Computed values

PBEsol predicts that NiPdSi$_{4}$ [P4/mmm, tetragonal] has a volume of the unit cell (6 atoms) of 86.75 Å³ and a volume per atom of 14.46 Å³. SCAN gives Nb2C [Pnma] a volume of the conventional unit cell of 168.1 Å³ and a number of formula units Z of 4. optPBE-vdW gives W$_{3}$Mo$_{3}$Pt$_{2}$ [P$\bar{4}$m2, tetragonal] a unit cell volume of 127.0 Å³ and a number of formula units Z of 1. vdW-DF2 gives CrCo$_{3}$ [Pm$\bar{3}$m, cubic] a cell volume of 44.68 Å³, a number of atoms in the cell of 4 and a volume per atom of 11.17 Å³. MS1 gives V$_{2}$PdLi [P4/mmm, tetragonal] a unit-cell volume (4 atoms) of 52.58 Å³. r2SCAN predicts that Zr$_{4}$SSe$_{7}$ [C2, monoclinic] has a conventional cell volume of 809.4 Å³, a number of formula units Z of 2 and a volume per atom of 33.72 Å³. r2SCAN predicts that Li$_{3}$ScO$_{3}$ [P$\bar{3}$1m, trigonal] has a cell volume (Z = 2) of 133.3 Å³ and a volume per atom of 9.520 Å³. HSE06 gives rhombohedral MoB$_{2}$ a volume of the unit cell (hexagonal axes, 18 atoms) of 161.8 Å³. MS0 gives Ta$_{6}$PdRhPt$_{4}$ [I4/mmm, tetragonal] a cell volume V (Z = 2) of 375.0 Å³. r2SCAN predicts that IrNiO$_{4}$ [P2/c, monoclinic] (remark: doubtful) has a volume of the conventional unit cell of 119.4 Å³ and a number of atoms in the cell of 12. PBEsol predicts that ZnInGaTe$_{4}$ [C2, monoclinic] (remark: doubtful: it relaxed to a cell whose proportions differ from the given one's by over 8%) has a volume of the conventional unit cell of 434.8 Å³, a number of atoms in the cell of 14 and a volume per atom of 31.06 Å³. r2SCAN+rVV10 gives Th$_{2}$ZrH$_{6}$ [I4/mmm, tetragonal] a unit cell volume of 213.8 Å³ and a number of atoms in the cell of 18. r2SCAN+D3(BJ) gives Zn$_{3}$Al [P4/mmm, tetragonal] a unit cell volume of 57.96 Å³, a number of formula units Z of 1 and a volume per atom of 14.49 Å³. LDA predicts that PtPdSi [F$\bar{4}$3m, cubic] has a unit cell volume of 178.0 Å³ and a number of formula units Z of 4. SevenNet-0 (machine-learned potential) gives Ba$_{2}$SrTi$_{3}$O$_{9}$ [P4mm, tetragonal] a volume of the unit cell of 197.8 Å³ and a number of atoms in the cell of 15. r2SCAN predicts that Pd$_{4}$VMo$_{7}$N$_{6}$ [P$\bar{6}$m2, hexagonal] has a conventional cell volume of 209.0 Å³ and a number of formula units Z of 1. PET-OMat-S (machine-learned potential) predicts that famatinite-type In$_{3}$GaAs$_{4}$ has a volume of the unit cell of 449.6 Å³, a number of formula units Z of 2 and a volume per atom of 28.10 Å³. PBEsol gives PdCo$_{2}$S$_{4}$ [Fd$\bar{3}$m, cubic] a conventional cell volume (56 atoms) of 837.9 Å³. PBEsol gives RbSmO$_{2}$ [R$\bar{3}$m, rhombohedral] a volume of the conventional unit cell (hexagonal axes) of 211.2 Å³ and a number of atoms in the cell of 12. PET-MAD-S 1.6 (machine-learned potential) gives HfPd$_{2}$Si$_{2}$ [I4/mmm, tetragonal] a unit cell volume (Z = 2) of 154.6 Å³ and a volume per atom of 15.46 Å³. r2SCAN gives double perovskite Ba$_{2}$YBiO$_{6}$ a volume of the unit cell of 636.8 Å³, a number of atoms in the cell of 40 and a volume per atom of 15.92 Å³. r2SCAN predicts that CaZnOSe [P6$_{3}$mc, hexagonal] has a unit cell volume of 149.5 Å³, a number of atoms in the cell of 8 and a volume per atom of 18.69 Å³. r2SCAN gives Ca$_{2}$H$_{2}$(CN$_{2}$) [P$\bar{3}$m1, trigonal] a unit-cell volume (Z = 1) of 97.44 Å³ and a volume per atom of 13.92 Å³. r2SCAN gives Ce$_{3}$NpO$_{8}$ [R$\bar{3}$m, rhombohedral] a unit cell volume (hexagonal axes, 36 atoms) of 481.3 Å³.